DFT results

r2SCAN predicts that ordered Ba0.5Sr0.5Mg2 (space group F-43m) has a formation energy per atom of -0.10 eV atom⁻¹.